Calculated properties

Task: estimate the DFT-PBEsol result for the La-Rh-Bi compound La2Rh2Bi [No. 127].
Answer: unit cell volume 230.3 Å³ and number of atoms in the cell 10

Task: estimate the MS-B86bl result for the Ta-W compound Ta4W5 [No. 164].
Answer: unit cell volume 148.5 Å³, number of atoms in the cell 9 and volume per atom 16.50 Å³

Task: estimate the r2SCAN+U result for lithium gadolinium double molybdate [No. 13].
Answer: unit cell volume 294.7 Å³, number of atoms in the cell 24 and volume per atom 12.28 Å³

Q: What does PET-OMAD-S (machine-learned potential) give for CaZnP (calcium zinc phosphide) [No. 12]?
A: The unit cell volume is 246.5 Å³ and the number of formula units Z is 4.

Task: estimate the DFT-PBEsol result for TaVO5 (tantalum vanadium oxide) [No. 62].
Answer: unit cell volume (Z = 4) 462.6 Å³ and volume per atom 16.52 Å³

Task: estimate the DFT-r2SCAN result for CCsF2N2Y [No. 129].
Answer: unit cell volume 277.5 Å³ and number of atoms in the cell 14

Q: What does DFT-PBEsol give for the Mg-Pt-In compound MgPt2In [No. 225]?
A: The unit cell volume is 263.3 Å³, the number of atoms in the cell is 16 and the volume per atom is 16.46 Å³.

Task: estimate the DFT-r2SCAN result for GeLi3S8Sc3 [No. 166].
Answer: unit cell volume (hexagonal axes) 846.0 Å³, number of atoms in the cell 45 and volume per atom 18.80 Å³